DFT results

Calculations on tetragonal Y2Mn3CoPb4 intermetallic (P-4m2, no. 115) with r2SCAN (remark: not the ground state; doubtful: two programs disagree under PBEsol) yield a lattice parameter along the a axis of 4.314 angstrom and a unit cell dimension c of 12.54 angstrom. With PBEsol, we obtain for cubic NaH (sodium hydride) (Fm-3m, no. 225) a lattice parameter along the a axis of 4.791 angstrom, a ρ of 1.449 g/cm^3 and an average nearest-neighbor distance of 2.396 angstrom. As measured, it has a = 4.88 Å (rock salt, X-ray diffraction) and a density of 1.36 g/cm³ (rock-salt).